Ga₃TiSn₂N₂ (gallium titanium tin nitride) [P3m1] was studied in r2SCAN+SOC, where its formation enthalpy equals -0.19 eV per atom.

Within vdW-DF3-opt1, ordered GaSbTe₂.₅Se₀.₅ [P1] (remark: doubtful: it includes the strain energy of another functional's geometry) is found to have a formation enthalpy of -0.14 eV per atom.